DFT results

PdZnF6 (space group No. 148)
functional: r²SCAN
bulk modulus: 42 GPa

ZnMg4Se5 (space group No. 160)
functional: PBEsol
bulk modulus: 51 GPa

BiSbGeO5 (space group Cm)
functional: MACE-MPA-0+D3(BJ) (machine-learned potential)
bulk modulus: 61 GPa

Ti3Te4Se2 (space group No. 156)
functional: r2SCAN+rVV10
bulk modulus: 32 GPa

Sc4O3 (space group No. 65)
functional: PBEsol
bulk modulus: 154 GPa

Mn2BaNP (space group No. 63)
functional: MACE-MPA-0 (machine-learned potential)
remark: not the ground state
bulk modulus: 55 GPa

Zn(BF4)2 (space group C2/c)
functional: r2SCAN+rVV10
bulk modulus: 13 GPa

Fe2Cr3O12 (space group P21/c)
functional: r²SCAN
bulk modulus: 27 GPa

Al3Pt12Nb (space group No. 123)
functional: r²SCAN
bulk modulus: 250 GPa

Al5PdRhBa (space group No. 44)
functional: r²SCAN
bulk modulus: 66 GPa

InAg5Ba (space group No. 119)
functional: r²SCAN
bulk modulus: 65 GPa

Rh3Sc2Ge5 (space group No. 36)
functional: r²SCAN
bulk modulus: 140 GPa

Pt5Fe4V (space group No. 123)
functional: r²SCAN
bulk modulus: 225 GPa

C10H18N2O2 (space group No. 2)
functional: r2SCAN+rVV10
bulk modulus: 11 GPa

Al6Ge5 (space group No. 167)
functional: r²SCAN
bulk modulus: 74 GPa

Pt3Ta (space group No. 123)
functional: PET-MAD-S 1.6 (machine-learned potential)
bulk modulus: 226 GPa

CuSe2O5 (space group C2/c)
functional: r2SCAN+rVV10
bulk modulus: 31 GPa

Tc3GeAs6 (space group No. 166)
functional: r2SCAN+rVV10
bulk modulus: 167 GPa

Rh7Sc (space group No. 225)
functional: r²SCAN
bulk modulus: 244 GPa

GaAlZnSe2STe (space group No. 1)
functional: PET-MAD-S 1.6 (machine-learned potential)
bulk modulus: 42 GPa

LuTiSi (space group I4/mmm)
functional: PBEsol
bulk modulus: 100 GPa

MgGa8Al2 (space group P-1)
functional: r²SCAN
bulk modulus: 57 GPa

CaTe3O8 (space group No. 15)
functional: r²SCAN
bulk modulus: 65 GPa

K3TeO4Cl (space group P-43m)
functional: PBEsol
bulk modulus: 24 GPa

Rh4ScHf5 (space group No. 123)
functional: PET-OMat-S (machine-learned potential)
bulk modulus: 134 GPa

Al3ZnRh4 (space group No. 47)
functional: r²SCAN
bulk modulus: 211 GPa

InGeSe3 (space group P-31m)
functional: r2SCAN+rVV10
bulk modulus: 32 GPa

Ca2SrSi6 (space group No. 12)
functional: r²SCAN
bulk modulus: 64 GPa

AlGa3Pd4Ca2 (space group No. 115)
functional: r²SCAN
bulk modulus: 96 GPa

RhLaP (space group No. 194)
functional: PBEsol
bulk modulus: 126 GPa

Ni2AgF6 (space group No. 2)
functional: r2SCAN+U
bulk modulus: 61 GPa

IrOsTi3 (space group No. 99)
functional: r²SCAN
bulk modulus: 216 GPa